DFT results

Q: What does r2SCAN give for a stack with a mixed oxide of molybdenum (75%) and tantalum (25%) between amorphous SiO2 and amorphous HfO2 (remark: a learned potential made the glass)?
A: The added thickness is 4.20 Å and the energy per cation from its crystalline oxide is 0.000 eV.